formula & symmetry & theory & valence-band separation E_v1 − E_v2 [eV] \\
\hline
LaSiP₃ & P2₁/c, no. 14 & r²SCAN & 0.00 \\
pyrochlore Y₂Hf₂O₇ & - & r²SCAN & 0.00 \\
Cs₄RbKAs₂ & P6̄m2, no. 187 & r2SCAN+rVV10 & 0.11 \\
Rb₃Sr₂PaO₆ & C2/m, no. 12 & r²SCAN & 0.00 \\
CdTeF₆ & R3̄, no. 148 & r²SCAN & 2.61 \\
Hg₃OCl₄ & P2₁3, no. 198 & r²SCAN & 0.00 \\
SrCl₂F₈ & I422, no. 97 & r²SCAN & 0.00 \\
Ba₂PoO & P4/nmm, no. 129 & r2SCAN+rVV10 & 0.00 \\
C₁₄H₁₅N₃S & P1̄, no. 2 & r2SCAN+rVV10 & 0.01 \\
BaPb(BO₃)₂ & R3̄, no. 148 & r²SCAN & 0.11 \\
Sr₃Ag₂Br₈ & C2/m, no. 12 & r2SCAN+rVV10 & 0.10 \\
K3HSe2O8 & C2/c & r²SCAN & 0.01 \\